Computed values

Sc3GaAl4N8 (space group R-3m) | DFT-PBE | volume of the conventional unit cell (hexagonal axes): 469.9 Å³ | number of atoms in the cell: 48 | volume per atom: 9.790 Å³
LiNi2SbO6 (space group R3) | DFT-r2SCAN | unit cell volume (hexagonal axes): 297.0 Å³ | number of formula units Z: 3 | volume per atom: 9.900 Å³